r2SCAN run on rhombohedral KInO2 (space group R-3m, no. 166) finished: total magnetic moment per formula unit = 0.00 Bohr magnetons
r2SCAN+rVV10 run on trigonal InSb2Se3 (space group P-3m1, no. 164) finished: total magnetic moment per formula unit = 0.00 Bohr magnetons
r2SCAN+rVV10 run on BaCd2I6 (space group Cmmm) finished: total magnetic moment per formula unit = 0.00 Bohr magnetons
PBEsol run on tetragonal CsRbMnHgF6 (space group I-4m2, no. 119) (remark: another spin order may be lower) finished: total magnetic moment per formula unit = 3.0 Bohr magnetons
HSE06 run on monoclinic Zn2Sn2AsP3 (space group C2, no. 5) finished: total magnetic moment per formula unit = 0.00 Bohr magnetons
r2SCAN+rVV10 run on monoclinic MoS3 (space group Pc, no. 7) finished: total magnetic moment per formula unit = 0.00 Bohr magnetons
vdW-DF2 run on InCrO3 (space group R3c) finished: total magnetic moment per formula unit = 3.0 Bohr magnetons
r2SCAN+rVV10 run on orthorhombic CsMnZrSe3 (space group Cmcm, no. 63) finished: total magnetic moment per formula unit = 4.00 Bohr magnetons
r2SCAN run on orthorhombic Pd2Cu2H (space group Cmce, no. 64) finished: total magnetic moment per formula unit = 0.00 Bohr magnetons
PBE run on cubic MoPtMn2 (space group F-43m, no. 216) (remark: another spin order may be lower) finished: total magnetic moment per formula unit = 4.71 Bohr magnetons
r2SCAN run on rhombohedral BiFeO3 (space group R3c, no. 161) finished: total magnetic moment per formula unit = 0.00 Bohr magnetons
r2SCAN run on Ba3TaNb5Si4O26 (space group Cm) finished: total magnetic moment per formula unit = 0.00 Bohr magnetons
vdW-DF3-opt2 run on 1T'-TaTe2 (space group C2/m, no. 12) finished: total magnetic moment per formula unit = 0.00 Bohr magnetons
r2SCAN run on CeCo2P2 (space group P4/nmm) (remark: the magnetic order is undecided) finished: total magnetic moment per formula unit = 0.00 Bohr magnetons
r2SCAN run on orthorhombic CsFeSiO4 (space group Pmc2_1, no. 26) finished: total magnetic moment per formula unit = 0.00 Bohr magnetons
AM05 run on vaesite (NiS2) finished: total magnetic moment per formula unit = 0.00 Bohr magnetons
LDA run on rhombohedral Cr2InTaO6 (space group R3, no. 146) (remark: another spin order may be lower) finished: total magnetic moment per formula unit = 2.0 Bohr magnetons
r2SCAN+D4 run on Tm2ZnO2Cl4 (space group P-3m1) (remark: 4f moments left out) finished: total magnetic moment per formula unit = 0.00 Bohr magnetons
PBE run on RuWO5 (space group I4mm) (remark: another spin order may be lower) finished: total magnetic moment per formula unit = 1.14 Bohr magnetons
r2SCAN run on orthorhombic TiV2C2 (space group Immm, no. 71) finished: total magnetic moment per formula unit = 0.00 Bohr magnetons
r2SCAN+rVV10 run on YTe2 (space group P4/nmm) finished: total magnetic moment per formula unit = 0.00 Bohr magnetons
r2SCAN run on orthorhombic TlIn2GaTe4 (space group I222, no. 23) finished: total magnetic moment per formula unit = 0.00 Bohr magnetons
r2SCAN run on FePb2TaO6 (space group Pmm2) (remark: another spin order may be lower) finished: total magnetic moment per formula unit = 4.90 Bohr magnetons
r2SCAN+rVV10 run on hexagonal Ca2BeAs2 (space group P-6m2, no. 187) finished: total magnetic moment per formula unit = 0.00 Bohr magnetons
r2SCAN+U run on monoclinic Cu3NiO6 (space group P2_1/c, no. 14) finished: total magnetic moment per formula unit = 0.00 Bohr magnetons
r2SCAN+rVV10 run on tetragonal Tl3Ga3SiSe8 (space group P-42c, no. 112) finished: total magnetic moment per formula unit = 0.00 Bohr magnetons
r2SCAN run on cubic Laves phase LuAl2 (space group Fd-3m) finished: total magnetic moment per formula unit = 0.00 Bohr magnetons
r2SCAN+rVV10 run on BaPb3F12 (space group Cm) finished: total magnetic moment per formula unit = 0.00 Bohr magnetons
r2SCAN run on tetragonal CsAgF5 (space group P4/nmm, no. 129) finished: total magnetic moment per formula unit = 0.00 Bohr magnetons
r2SCAN run on tetragonal NaBaN (space group P4/nmm, no. 129) finished: total magnetic moment per formula unit = 0.00 Bohr magnetons
r2SCAN run on monoclinic Sr3Ir2O9 (space group C2, no. 5) finished: total magnetic moment per formula unit = 0.00 Bohr magnetons
r2SCAN+D3 run on MgCd3Te4 (space group R3m) finished: total magnetic moment per formula unit = 0.00 Bohr magnetons